Calculated properties

Compound  Symmetry  System  Theory  Remark  Result
cubic CdSe(100)/trigonal HfS₂(0001) junction  -  -  r2SCAN+rVV10  -  separation work 0.27 J/m^2; shortest interatomic distance across the interface 2.94 Å; interface dipole barrier 0.30 eV
Sc₂MgNb intermetallic  P4/mmm  -  r²SCAN  -  minimum Mg–Mg interatomic distance 3.04 Å; minimum Nb–Nb interatomic distance 3.04 Å; minimum Sc–Sc interatomic distance 3.04 Å
Li₂Sc₃AsS₄  R3̄m  -  the RPA on formation and cohesion (on r2SCAN's orbitals)  from grey As  RPA energy of formation ΔE_f -1.82 eV/atom
ZrSeS₂  P2₁/m  -  r2SCAN+rVV10  -  bulk modulus K 39 GPa
non-crystalline tin gallium indium oxide (Sn₀.₃₉Ga₀.₃₇In₀.₂₄O₁.₆₉₅)  -  -  r2SCAN+rVV10  a learned potential made the glass  volumetric mass density 6.33 g/cc
La4RuZn  C2/c  -  r²SCAN  -  Zn quadrupolar coupling magnitude 1.98 MHz; highest-frequency Zn NQR line 0.535 MHz
CaLaIn₆ intermetallic  P4/mmm  -  r²SCAN  -  hyperbolic spectral bandwidth Δ(ħω) 0.00 eV; ⟨ε_2^inter⟩ (800–2500 nm) 52
CaPd2Si  Pnma  -  r²SCAN  -  D(E_F) 0.36 per eV per atom
monoclinic V₆C₅  C2/m  Vac(C)⁰ (site 3 of 3), cell size N_atoms = 33  vdW-DF-cx  -  density of states within about 0.4 eV of the Fermi energy 0.550 states/eV per atom
non-crystalline Ta₀.₅Bi₀.₃Al₀.₁₂Nb₀.₀₈Ox  -  -  r2SCAN+rVV10  a learned potential made the glass; this method failed its lab check; its conductivities tend to be low  κ at room temperature in the Allen-Feldman model 0.606 W/(m·K); thermal diffusivity (300 K) 0.282 mm²/s
ScTeSe  Cmcm  (0 0 1) face, ScTeSe termination above ScTeSe  r2SCAN+rVV10  -  surface energy σ 0.41 J/m^2
molybdic anhydride (MoO₃)  P6₃/m  Moᵢ, at the chemical potentials of the host's decomposition phases  r2SCAN with HSE06 band edges  further charges may be stable  charge-state 0 formation energy (E_F at the VB maximum) 8.11 eV; charge-state -2 formation energy (E_F at the VB maximum) 17.16 eV
non-crystalline Sb–Te–Se (33 at.% Sb, 35 at.% Te and 32 at.% Se)  -  -  r2SCAN+rVV10  a learned potential made the glass  mass per unit volume 5.580 g/cc; E-modulus 20.550 GPa; mean number of nearest neighbours 2.637; average bond length 2.774 Å; formation energy E_f -0.080 eV/atom
non-crystalline Al-Hf-O-N (cation ratio Al:Hf = 56:44, N/(N+O) = 0.45)  -  -  r2SCAN+rVV10  a learned potential made the glass  optical relative permittivity ε_opt 4.62; static dielectric constant 16.2
Ba₂La₈Al₂Sb₂O₃  P4/mmm  -  r2SCAN+rVV10  -  formation energy per atom -1.62 eV/atom
K2TiO3  Cmcm  electrons  r2SCAN with spin–orbit coupling  -  Seebeck coefficient (1e+18 cm⁻³ doping, 300 K) -611 uV/K; Seebeck coefficient (1e+19 cm⁻³ doping, 300 K) -414 uV/K; Seebeck coefficient (1e+20 cm⁻³ doping, 300 K) -226 uV/K; Seebeck coefficient (1e+21 cm⁻³ doping, 300 K) -91 uV/K
CeCuOTe  P4/nmm  (100) surface, 6.0 Å film  r²SCAN  -  surface ionization energy 2.88 eV
PmTb2HoN4  P2/m  -  r2SCAN shifted to the HSE06 gap  4f levels left out  calculated optical absorption onset relative to E_g 0.15 eV; lowest photon energy with direct absorption coefficient α_dir ≥ 10 μm⁻¹ 1.13 eV; direct-transition absorption coefficient α(589 nm) 22 per μm; ideal solar cell efficiency for a 0.5 μm thick absorber with direct absorption only 22.8 %
MgYAu2  P63/mmc  Ag substituting for Mg, 1 in 8  r2SCAN+SOC  -  density of states within about 0.4 eV of the Fermi energy 0.490 states/eV per atom
Bi6S2Te7  C2/m  -1.5% biaxial strain in the (100) plane  rev-vdW-DF2  -  average volume per atom 32.3 Å³ per atom
PaNi₃ intermetallic  P6₃/mmc  (101̄1) face, treated as non-magnetic  r²SCAN  -  surface energy σ 1.75 J/m^2
calcium platinum oxide CaPt₃O₆  Cmmm  C(O), Wyckoff site 8p, x = 0.21, y = 0.37, z = 0, growth conditions that most favour this defect  r2SCAN with HSE06 band edges  further charges may be stable  charge-state 0 formation energy (E_F at the VB maximum) 4.76 eV
Sc2S3  C2/m  -1.5% uniaxial strain along [010]  PBEsol  -  wavenumber of the lowest-lying optical phonon at the Brillouin zone centre (negative if imaginary) 81.63 cm⁻¹
Y₂Cu₅Zn₅ intermetallic  Pmmm  -  r²SCAN  -  average Bader charge of Y 1.69 e; average Bader charge of Cu -0.46 e; average Bader charge of Zn -0.21 e